DFT results

monoclinic SrPb2O2Se (P21/m, No. 11) by r2SCAN meta-GGA -> rms displacement at 298 K (Sr, a) 0.114 Å, rms displacement at 298 K (Sr, b) 0.113 Å, rms displacement at 298 K (Sr, c) 0.110 Å, rms displacement at 298 K (Pb, a) 0.113 Å, rms displacement at 298 K (Pb, b) 0.100 Å, rms displacement at 298 K (Pb, c) 0.134 Å
orthorhombic LaAg2 (Imma, No. 74) by r2SCAN meta-GGA -> rms displacement at 298 K (La, a) 0.125 Å, rms displacement at 298 K (La, b) 0.112 Å, rms displacement at 298 K (La, c) 0.121 Å, rms displacement at 298 K (Ag, a) 0.111 Å, rms displacement at 298 K (Ag, b) 0.144 Å, rms displacement at 298 K (Ag, c) 0.114 Å
monoclinic europium aluminum borate (C2, No. 5) by r2SCAN meta-GGA -> rms displacement at 298 K (Eu, a) 0.076 Å, rms displacement at 298 K (Eu, b) 0.080 Å, rms displacement at 298 K (Eu, c) 0.072 Å, rms displacement at 298 K (Al, a) 0.060 Å, rms displacement at 298 K (Al, b) 0.058 Å, rms displacement at 298 K (Al, c) 0.061 Å
double perovskite tricalcium tungstate by r2SCAN meta-GGA -> rms displacement at 298 K (Ca, a) 0.086 Å, rms displacement at 298 K (Ca, b) 0.079 Å, rms displacement at 298 K (Ca, c) 0.093 Å, rms displacement at 298 K (W, a) 0.060 Å, rms displacement at 298 K (W, b) 0.058 Å, rms displacement at 298 K (W, c) 0.061 Å
monoclinic Rb2(H3PO4)(SeO4) (Pc, No. 7) by r2SCAN meta-GGA -> rms displacement at 298 K (Rb, a) 0.153 Å, rms displacement at 298 K (Rb, b) 0.154 Å, rms displacement at 298 K (Rb, c) 0.156 Å, rms displacement at 298 K (H, a) 0.195 Å, rms displacement at 298 K (H, b) 0.178 Å, rms displacement at 298 K (H, c) 0.187 Å
CuZnRhF6 (P42nm) by r2SCAN meta-GGA -> rms displacement at 298 K (F, c) 0.105 Å, rms displacement at 298 K (F, perpendicular to c) 0.123 Å
Ta9NbO25 (I-4) by r2SCAN meta-GGA -> rms displacement at 298 K (Ta, c) 0.059 Å, rms displacement at 298 K (Nb, c) 0.097 Å, rms displacement at 298 K (Nb, perpendicular to c) 0.063 Å, rms displacement at 298 K (O, c) 0.096 Å, rms displacement at 298 K (O, perpendicular to c) 0.090 Å
Nd3CuGeS7 (P63) by r2SCAN meta-GGA -> rms displacement at 298 K (S, c) 0.092 Å, rms displacement at 298 K (S, perpendicular to c) 0.087 Å